{"formula": "monoclinic CoPt2Se6 (cobalt platinum selenide)", "sg": "C2/m", "xc": "r²SCAN+rVV10", "energy above hull [meV/atom]": 49, "cohesive energy [eV/atom]": 4.08, "states at Fermi level [per eV per atom]": 0.34, "unenhanced Sommerfeld coefficient [mJ/(mol K²)]": 7.20, "density [g/cm³]": 8.13, "formation energy with spin-orbit coupling [eV/atom]": -0.365}
{"formula": "hexagonal LiDySn intermetallic", "sg": "P6_3mc", "xc": "r²SCAN", "remark": "4f levels left out", "energy above hull [meV/atom]": 0.0, "states at Fermi level [per eV per atom]": 0.18, "unenhanced Sommerfeld coefficient [mJ/(mol K²)]": 1.26, "density [g/cm³]": 6.93, "formation energy with spin-orbit coupling [eV/atom]": -0.754}
{"formula": "hexagonal LaAgSn intermetallic", "sg": "P-6m2", "xc": "r²SCAN", "energy above hull [meV/atom]": 74, "cohesive energy [eV/atom]": 4.00, "states at Fermi level [per eV per atom]": 0.71, "unenhanced Sommerfeld coefficient [mJ/(mol K²)]": 5.01, "density [g/cm³]": 7.55, "formation energy with spin-orbit coupling [eV/atom]": -0.650}
{"formula": "Bi2CuF11", "sg": "P-1", "xc": "r²SCAN", "energy above hull [meV/atom]": 66, "cohesive energy [eV/atom]": 3.28, "states at Fermi level [per eV per atom]": 0.14, "unenhanced Sommerfeld coefficient [mJ/(mol K²)]": 4.6, "density [g/cm³]": 5.67, "formation energy with spin-orbit coupling [eV/atom]": -1.906}
{"formula": "Y2ScGa2", "sg": "P4/mbm", "xc": "r²SCAN", "energy above hull [meV/atom]": 10, "cohesive energy [eV/atom]": 4.24, "states at Fermi level [per eV per atom]": 0.67, "unenhanced Sommerfeld coefficient [mJ/(mol K²)]": 7.85, "density [g/cm³]": 5.05}
{"formula": "tetragonal AgPdF4 (silver palladium fluoride)", "sg": "I4/mcm", "xc": "r²SCAN", "energy above hull [meV/atom]": 55, "cohesive energy [eV/atom]": 3.12, "states at Fermi level [per eV per atom]": 0.54, "unenhanced Sommerfeld coefficient [mJ/(mol K²)]": 7.62, "density [g/cm³]": 5.98}
{"formula": "monoclinic Mg2Pd2Zn3 intermetallic", "sg": "C2/m", "xc": "r²SCAN", "energy above hull [meV/atom]": 60, "cohesive energy [eV/atom]": 2.73, "states at Fermi level [per eV per atom]": 0.35, "unenhanced Sommerfeld coefficient [mJ/(mol K²)]": 5.74, "density [g/cm³]": 6.70}
{"formula": "tetragonal ScMg4Ag5 intermetallic", "sg": "P4/mmm", "xc": "r²SCAN", "energy above hull [meV/atom]": 11, "cohesive energy [eV/atom]": 2.74, "states at Fermi level [per eV per atom]": 0.37, "unenhanced Sommerfeld coefficient [mJ/(mol K²)]": 8.8, "density [g/cm³]": 6.14}